DFT results

Formula & Symmetry & Theory & Result \\
\hline
Cu₂SnV₃P₆O₂₄ & No. 1 & r2SCAN+U & mean Bader atomic volume of copper 12.9 Å3; mean Bader atomic volume of tin 9.5 Å3; mean Bader atomic volume of vanadium 7.1 Å3; mean Bader atomic volume of phosphorus 2.8 Å3; mean Bader atomic volume of oxygen 15.2 Å3 \\
Pd₆MnSc & No. 123 & r²SCAN & mean Bader atomic volume of scandium 9.8 Å3; mean Bader atomic volume of manganese 11.0 Å3; mean Bader atomic volume of palladium 16.9 Å3 \\
Pt₂ScB & No. 180 & r²SCAN & mean Bader atomic volume of scandium 10.6 Å3; mean Bader atomic volume of platinum 21.6 Å3; mean Bader atomic volume of boron 6.5 Å3 \\
AlZnPt₂Ca & No. 119 & r²SCAN & mean Bader atomic volume of calcium 13.3 Å3; mean Bader atomic volume of platinum 29.5 Å3; mean Bader atomic volume of zinc 13.5 Å3; mean Bader atomic volume of aluminum 7.2 Å3 \\
ZnRu₄Hf₅ & No. 123 & r²SCAN & mean Bader atomic volume of hafnium 13.4 Å3; mean Bader atomic volume of ruthenium 21.2 Å3; mean Bader atomic volume of zinc 18.4 Å3 \\
SnMnOCl₂ & No. 63 & r2SCAN+U+rVV10 & mean Bader atomic volume of manganese 10.8 Å3; mean Bader atomic volume of tin 23.6 Å3; mean Bader atomic volume of oxygen 15.3 Å3; mean Bader atomic volume of chlorine 26.4 Å3 \\
Au₃La₃Si₂ & No. 63 & r²SCAN & mean Bader atomic volume of lanthanum 22.9 Å3; mean Bader atomic volume of gold 28.5 Å3; mean Bader atomic volume of silicon 22.0 Å3 \\
ZnRh₃Sr₄ & No. 25 & r²SCAN & mean Bader atomic volume of strontium 22.3 Å3; mean Bader atomic volume of rhodium 34.7 Å3; mean Bader atomic volume of zinc 29.9 Å3 \\